Simulation summary

Q: What does r2SCAN meta-GGA give for cubic Sc2Ni6C in Fm-3m, #225?
A: The theoretical band gap is 0.00 eV.